ordered Zr₀.₅Ti₀.₅PdSi in R3m, #160, +0.8% biaxial strain in the (11-20) plane | DFT-r2SCAN | mean atomic volume: 18 A^3/atom
LaYMn₂Ru₂P₄ in C222, #21 | vdW-DF3-opt2 | mean atomic volume: 16 A^3/atom
Ti₆Ga₂C in P4/mmm, #123 | DFT-r2SCAN | mean atomic volume: 15 A^3/atom
Sc₃In₂Ga in P4/mmm, #123 | DFT-r2SCAN | mean atomic volume: 21 A^3/atom